Calculated properties

monoclinic Cd3S2Te [Cm, monoclinic], biaxial ε∥ = +3%, (001) plane; PBEsol+D3(BJ); calculated smallest direct gap: 0.523 eV
orthorhombic Pb3BaS4 [Cmmm, orthorhombic]; DSH; calculated smallest direct gap: 1.442 eV
monoclinic ZrHf2Pb2O8 [C2/m, monoclinic]; HSE06; calculated smallest direct gap: 4.778 eV
orthorhombic Bi2ZnO6 [Pnnm, orthorhombic]; AM05; calculated smallest direct gap: 0.544 eV [lab value: Bi2ZnO6 (P42/mnm): optical gap 1.7 eV (diffuse reflectance)]
monoclinic La4SeS3O4 [Cm, monoclinic], external pressure of 6 GPa; HSE06@PBE; calculated smallest direct gap: 2.869 eV
rhombohedral ordered Sn0.2Ge0.8Se0.8Te0.2 [R3m, rhombohedral], biaxial ε∥ = +1.5%, (0001) plane; HSE06; calculated smallest direct gap: 0.718 eV; energy relative to the unstrained cell: 3.031 meV/atom; mean in-plane stress, positive in tension: 1.292 GPa
rhombohedral SbSeCl [R3m, rhombohedral]; HSE06+D3(BJ); calculated smallest direct gap: 1.467 eV
tetragonal K2Mg2SbBi [P4mm, tetragonal]; r2SCAN; calculated smallest direct gap: 1.392 eV
hexagonal BeCsAs [P-6m2, hexagonal]; HSE06; calculated smallest direct gap: 1.619 eV
rhombohedral ordered In0.5Ga0.5Se [R3m, rhombohedral]; r2SCAN+D4; calculated smallest direct gap: 0.980 eV
wurtzite InN [P63mc], -0.8% uniaxial strain along [11-20]; mBJ; calculated smallest direct gap: 0.802 eV [lab value: unstrained InN (wurtzite, P63mc): band gap 0.7 eV (298 K, approximate)]
Sn3S2Se4 [P3m1], +1% uniaxial strain along [0001]; HSE06+D3(BJ); calculated smallest direct gap: 1.714 eV; energy relative to the unstrained cell: 0.262 meV/atom; uniaxial stress, positive in tension: 0.346 GPa